At the HSE level, an interstitial Ti atom ($\mathrm{Ti_{i}}$) in amorphous O$_{60}$La$_{40}$ (remark: this method failed its lab check; a learned potential made the glass) shows a std. dev. of the +2/0 charge transition level (above VBM, over sites) of 0.08 eV. At the HSE level, O-site Cl (ClO) in amorphous O$_{60}$Al$_{40}$ (remark: this method failed its lab check; a learned potential made the glass; the carrier often lies away from the defect) shows a std. dev. of the +1/0 charge transition level (above VBM, over sites) of 0.17 eV, a std. dev. of the 0/-1 charge transition level (above VBM, over sites) of 0.18 eV and a std. dev. of the +1/-1 charge transition level (above VBM, over sites) of 0.10 eV.